Simulation summary

Within r²SCAN, intermetallic YZrRu (P-62m) is found to have a unscreened plasma energy of free electrons of 2.42 eV, a least unscreened plasma energy over polarisations of 2.20 eV, a lowest plasmon of 9.13 eV, a sunlight absorbed by an opaque piece of 43 %, a daylight through a 10 nm film of 19 % and a width of hyperbolic range of 0.00 eV.
Co3CdN (cobalt cadmium nitride) (Pm-3m) was studied in r²SCAN, where its states at the Fermi level equals 0.55 per eV per atom.
Within r2SCAN + spin-orbit coupling, mobile holes (h⁺) in LaInSe2 (lanthanum indium selenide) (Amm2) (remark: The undoped crystal's own electrons and holes change the coefficient by 10 μV/K or more up to 10¹⁸ per cm³ at 300 K, up to 10¹⁹ at 600 K and up to 10²⁰ at 900 K, and the second set's often at heavier doping and lower temperature too. Those values hang on the gap, and on giving electrons and holes the same relaxation time. r2SCAN usually makes a gap too narrow. HSE06 gives these bands a gap of 0.32 eV) is found to have a Seebeck coefficient at 900 K (doping 1e+18 per cm³) of 64 μV/K, a Seebeck coefficient at 900 K (doping 1e+19 per cm³) of 100 μV/K and a Seebeck coefficient at 900 K (doping 1e+20 per cm³) of 169 μV/K.
intermetallic La3Ni2Ga4 (C2/m) was studied in r²SCAN, where its unscreened plasma energy of free electrons equals 2.49 eV, its least unscreened plasma energy over polarisations equals 1.79 eV, its lowest plasmon equals 13.08 eV, its plasmonic quality −ε1/ε2 at 633 nm equals 0.05, its sunlight absorbed by an opaque piece equals 43 % and its daylight through a 10 nm film equals 25 %.
Within r²SCAN, BaHS2Sc (P4/mmm) is found to have an electron mass (in the ab plane) of 0.44 m_e and an electron mass (along c) of 0.89 m_e.
Within r2SCAN+U, a (100)-oriented surface of Ca4Mn2O7 (calcium manganese oxide) (Cmce) (outermost layer 2 O, subsurface 2 Ca) is found to have an outer atoms move out from slab middle (O) of 0.00 Å.
Within r2SCAN+rVV10, the Rh(111)/ZrS3 monolayer contact (remark: the sheet didn't stay whole) is found to have a unrelaxed work of separation of 2.65 J/m², a spacing of 1.97 Å, a work function of the contact of 5.21 eV and a change of vacuum level on adding the sheet of -0.157 eV.
Within HSE, Hg2S3TeZn2 (Cm) is found to have a formation energy of -0.52 eV per atom.
Within r2SCAN+rVV10, 1L-YOI/1L-MoxW1−xTe2 (x = 0.5) is found to have a binding energy of 13.3 meV/Å², a spacing of 3.88 Å and an interface dipole of -0.0783 eV.
Ag6BrCl5 (P3m1) was studied in r2SCAN+rVV10, where its hole mass (in the ab plane) equals 0.98 m_e and its hole mass (along c) equals 2.1 m_e.
Within r²SCAN, Y4MgS5 (yttrium magnesium sulfide) (I4/m) is found to have a resistivity times mean free path along worst axis of 24.8 ×10⁻¹⁶ Ω m².
intermetallic Nb2Ir2InBi (I-42d) was studied in r2SCAN shifted to the HSE06 gap, where its refractive index at long wavelengths equals 4.39, its electronic permittivity equals 19.3, its refractive index at 589 nm equals 6.15, its birefringence at long wavelengths equals 0.001, its birefringence at 589 nm equals 0.227 and its onset of direct absorption at 1 per μm equals 1.47 eV.